ordered Y₂ZnIn₀.₅Al₀.₅ (R3̄m, rhombohedral)
functional: r2SCAN
plasma frequency: 2.62 eV
RMS Fermi velocity: 3.28 ×10⁵ m/s
electrical resistivity times electron MFP: 27.5 ×10⁻¹⁶ Ω m²
lowest free-carrier plasma energy: 2.34 eV
ωp,max: 2.75 eV
ρλ along the most favorable axis: 24.8 ×10⁻¹⁶ Ω m²

Pd2RhSi (Fmmm)
functional: r2SCAN
plasma frequency: 3.72 eV
RMS Fermi velocity: 3.59 ×10⁵ m/s
electrical resistivity times electron MFP: 13.8 ×10⁻¹⁶ Ω m²
lowest free-carrier plasma energy: 3.55 eV
ωp,max: 3.84 eV
ρλ along the most favorable axis: 12.3 ×10⁻¹⁶ Ω m²